Computed values

BaPd₅P₂ (Immm) was studied in r2SCAN meta-GGA, where its DOS(EF) equals 0.63 per eV per atom.

LaRh₆SiSb₃ (P6̄m2) was studied in r2SCAN meta-GGA, where its DOS(EF) equals 0.57 per eV per atom.

Within r2SCAN meta-GGA, V5W4Fe (P4/mmm) is found to have a DOS(EF) of 0.55 per eV per atom.

ScPt2Zn4 (P42/mnm) was studied in r2SCAN meta-GGA, where its DOS(EF) equals 0.38 per eV per atom.

Within r2SCAN meta-GGA, Sc2Ni3Zn4 (Fmmm) is found to have a DOS(EF) of 0.43 per eV per atom.

Pd8As2S (C2/m) was studied in r2SCAN meta-GGA, where its DOS(EF) equals 0.50 per eV per atom.

Within r2SCAN meta-GGA, LaYNi2 (Pmc21) is found to have a DOS(EF) of 0.66 per eV per atom.

Y₆Zn₅Sn (Cmmm) was studied in r2SCAN meta-GGA, where its DOS(EF) equals 0.80 per eV per atom.

Sm₉Ga₄ (I4/m) was studied in r2SCAN meta-GGA, where its DOS(EF) equals 0.73 per eV per atom.

YHf4S8 (R-3m) was studied in r2SCAN meta-GGA, where its DOS(EF) equals 0.28 per eV per atom.

Within r2SCAN meta-GGA, BaCu₅GaP₂ (P4/mmm) is found to have a DOS(EF) of 0.25 per eV per atom.

Within r2SCAN+rVV10, Sr₂InTeSe₅ (Cmc2₁) is found to have a DOS(EF) of 0.057 per eV per atom.

Ti5Ta5P6 (Amm2) was studied in r2SCAN meta-GGA, where its DOS(EF) equals 0.58 per eV per atom.

BaRhIn3 (Cmmm) was studied in r2SCAN meta-GGA, where its DOS(EF) equals 0.43 per eV per atom.

Cu7Si2 (P-3m1) was studied in r2SCAN meta-GGA, where its DOS(EF) equals 0.24 per eV per atom.

Sr₂Pt₃AuSb₄ (P4̄m2) was studied in r2SCAN meta-GGA, where its DOS(EF) equals 0.35 per eV per atom.